[r²SCAN] Li3Nd2HoS6 (C2/m, #12): energy of formation = -2.07 eV per atom
[r2SCAN+rVV10] MnRhTe4 (P2/m, #10): plasma frequency = 2.90 eV, rms Fermi velocity = 4.91 ×10⁵ m/s, resistivity times mean free path = 30.4 ×10⁻¹⁶ Ω m², lowest plasma frequency = 2.16 eV, highest plasma frequency = 3.40 eV, resistivity times mean free path along best axis = 22.3 ×10⁻¹⁶ Ω m²